Simulation summary

Formula; Space group; Case; Theory; Remark; Result
Rb2NpPuO6; Fm-3m; -; r2SCAN; -; volume 16.1 Å³ per atom
Bi2SeS2; Immm; holes; HSE06 + SOC; -; "Seebeck coefficient at 600 K (doping 1e+18 per cm³) 324 μV/K; Seebeck coefficient at 600 K (doping 1e+19 per cm³) 343 μV/K; Seebeck coefficient at 600 K (doping 1e+20 per cm³) 187 μV/K; Seebeck coefficient at 600 K (doping 1e+21 per cm³) 70 μV/K"
Sc6MoO12; R-3; interstitial H, in the growth that favours it most; r2SCAN with HSE06 band edges; further charges may be stable; formation energy with Fermi level in mid gap -0.20 eV
AgZn2InS4; I-4, #82; (1 0 3) surface; r2SCAN+rVV10; -; surface energy 0.71 J/m²
MnRh2Ga; Fm-3m, #225; under uniaxial strain of +1.5% in the [001] direction, other dimensions fixed; MACE-MPA-0 (machine-learned potential); without LO-TO splitting; highest zone-center phonon 202 cm⁻¹
ZnAs2Te; R3m, #160; +1% (0001) biaxial strain; rev-vdW-DF2; -; "hole mass (harmonic mean over directions) 0.247 m_e; energy relative to the unstrained cell 1.494 meV/atom; mean in-plane stress, positive in tension 0.990 GPa"
La2Cu3Al; P63/mmc, #194; (10-10) surface, 4.8 Å thick; vdW-DF2; -; work function 1.88 eV
V3MnC2; Pc, #7; double counting: fixed, bands: r2scan, kelvin: 600; r2SCAN+DMFT at 600 K with a fixed double counting; -; magnetic ions' share of the states at the poorer edge of the gap by DMFT, taken as 0 if there is no gap or a wide band sets it 0.00 %